First-principles data

Q: What does HSE06 give for N2SeZr2 (No. 194) (ε_biax = +1% in the (0001) plane)?
A: The strain along the (0001) plane normal is -0.706 %.

Task: estimate the r²SCAN result for AlAs3Ga4N2 (No. 160) (ε_biax = +1% in the (0001) plane).
Answer: strain along the (0001) plane normal -0.478 %